Simulation summary

Within MS1, Cr3Ru [Cmcm] (remark: doubtful: it includes the strain energy of another functional's geometry) is found to have a formation energy of 0.2 eV per atom.
Within DFT-r2SCAN, HoCu2In [Fm-3m] is found to have a modulus of rigidity (G) of 46 GPa and a modulus of elasticity of 119 GPa.
Within r²SCAN with spin–orbit coupling, YMoB4 [Pbam] (remark: The undoped crystal's own electrons and holes change the coefficient by 10 μV/K or more up to 10¹⁸ per cm³ at 300 K, up to 10¹⁹ at 600 K and up to 10²⁰ at 900 K, and the second set's often at heavier doping and lower temperature too. Those values, of which some even have their sign reversed, hang on the gap, and on giving electrons and holes the same relaxation time. r2SCAN usually makes a gap too narrow. HSE06 gives these bands a gap of 0.54 eV) is found to have an intrinsic c-axis conductivity per unit relaxation time (σc/τ) at T = 300 K of 0.018 ×10¹⁸ per Ω m s, an intrinsic c-axis conductivity per unit relaxation time (σc/τ) at T = 600 K of 1.3 ×10¹⁸ per Ω m s and an intrinsic c-axis conductivity per unit relaxation time (σc/τ) at T = 900 K of 6.1 ×10¹⁸ per Ω m s.
Within AM05, KB3S5 [P1] is found to have a calculated smallest direct gap of 2.479 eV.
A neutral Ca vacancy (5-fold site) in Ca5P3H [P6_3/mcm] (36-atom cell, from the pure elements) was studied in PET-OMat-S (machine-learned potential), where its defect formation enthalpy ΔHf equals 3.1 eV.
Rh7Zn [Fm-3m] was studied in DFT-r2SCAN, where its calculated band gap equals 0.0 eV.
Li2O [P4_2/mnm] (at 300 K) was studied in DFT-r2SCAN, where its 50% thermal conductivity accumulation frequency equals 179 cm⁻¹ and its 90% thermal conductivity accumulation frequency equals 365 cm⁻¹.
NbRe [Pm-3m] was studied in DFT-r2SCAN, where its atomic volume equals 16 A^3/atom.
ZnSnF6(01-12)/Ba3P2O8(0001) was studied in r²SCAN+rVV10 with HSE06 band edges, where its valence band offset of ZnSnF6 with respect to Ba3P2O8 equals -5.53 eV and its conduction band offset of ZnSnF6 with respect to Ba3P2O8 equals -6.27 eV.
Within DFT-r2SCAN, Li2EuSiO4 [P3_121] is found to have a me* in the ab plane of 0.66 m_e and a me* along c of 0.71 m_e.
Within r²SCAN with spin–orbit coupling, TlDyS2 [R-3m] is found to have an intrinsic Seebeck coefficient along the a axis at 900 K of 222 μV/K and an undoped c-axis Seebeck coefficient at 900 K of 573 μV/K.
TiCuSi2 [I4/mmm] was studied in DFT-r2SCAN, where its average QTAIM charge of Ti equals 1.31 e, its average QTAIM charge of Cu equals -0.29 e and its average QTAIM charge of Si equals -0.51 e.
Y2Hf2N3 [C2/m] was studied in DFT-r2SCAN, where its minimal coincident interface area (MCIA) with ZnO(0001) at 2% tolerance equals 118 Å² and its in-plane strain for the best simple epitaxial match to (0001)-oriented ZnO equals 4.0 %.
La3Cu4In2 [C2/m] was studied in DFT-r2SCAN, where its stiffness matrix element C11 equals 76.4 GPa, its stiffness matrix element C12 equals 61.2 GPa, its stiffness matrix element C13 equals 49.4 GPa, its stiffness matrix element C22 equals 108 GPa, its stiffness matrix element C23 equals 51.9 GPa and its stiffness matrix element C33 equals 90.4 GPa.
Li3PrAs2 [P-3m1] was studied in r²SCAN shifted to the HSE06 gap, where its n(E ⊥ c) at 589 nm equals 4.01 and its refractive index at 589 nm for light polarized along c equals 3.16.
Within r²SCAN+rVV10, Ag2HgSnTe2S2 [Fmm2] is found to have a mean Bader basin volume V_Bader of Ag of 23.5 Å³, a mean Bader basin volume V_Bader of Hg of 27.6 Å³, a mean Bader basin volume V_Bader of Sn of 22.4 Å³, a mean Bader basin volume V_Bader of Te of 38.3 Å³ and a mean Bader basin volume V_Bader of S of 27.4 Å³.
Co2Sn3Pb [Pn-3m] was studied in DFT-PBEsol (remark: without LO-TO splitting), where its highest phonon wavenumber at q = 0 (without LO–TO splitting) equals 188 cm⁻¹.
Ba2Pt4Sn3Bi [P-4m2] was studied in DFT-HSE06, where its atomic volume equals 25 A^3/atom.
La2Ga4O9 [Pbam] was studied in r²SCAN shifted to the HSE06 gap, where its direct absorption onset at α = 1 μm⁻¹ equals 4.59 eV, its calculated absorption onset relative to the band gap equals 0.09 eV, its direct absorption onset at α = 10 μm⁻¹ equals 5.40 eV, its absorption coefficient at 589 nm from direct transitions equals 0.00 per μm and its theoretical maximum power conversion efficiency of a 0.5 μm thick solar cell from direct absorption equals 0.0 %.
The Cu 2p3/2 level in La2Cu2O5 [Pbam] was studied in DFT-HSE06, where its VBM-referenced binding energy (BE) equals 929.39 eV.
La2IrPdP2 [P-6m2] was studied in DFT-r2SCAN (remark: metallic, and in good metals electrons carry most of the heat), where its bulk/shear modulus ratio equals 2.75, its speed of sound (longitudinal) equals 4.60 km s⁻¹, its shear sound velocity equals 2.28 km s⁻¹, its vm equals 2.56 km s⁻¹, its Debye temperature (ΘD) equals 276 K and its κph,min equals 0.67 W/(m K).
Sr4PSe2Br [P2/m] was studied in r²SCAN with spin–orbit coupling, where its spin-orbit-induced spin splitting in the valence band equals 0.00 meV, its linear spin-splitting coefficient for holes equals 0.00 eV Å, its conduction-band spin splitting equals 0.00 meV and its spin-splitting parameter α of the conduction band equals 0.00 eV Å.
Within DFT-r2SCAN, Ni2TiSn [P6_3/mmc] is found to have an optical reflectivity R at 450 nm of 55 %, an optical reflectivity R at 550 nm of 55 %, an optical reflectivity R at 633 nm of 56 % and an optical reflectivity R at 650 nm of 56 %.
AgNiCoF6 [C2/c] was studied in DFT-HSE06, where its optical permittivity ε_opt equals 2.97, its refraction index equals 1.72, its birefringence Δn equals 0.063, its electronic zero-frequency reflectivity R(0) equals 0.071 and its electronic polarizability equals 11.3 Å³ per formula unit.